Crystal	Symmetry	Theory	Volume of the conventional unit cell (16 atoms) [Å³]	Volume per atom [Å³]
ordered W0.5Mo0.5Cl2F	Cm	r²SCAN+rVV10	325.0	20.31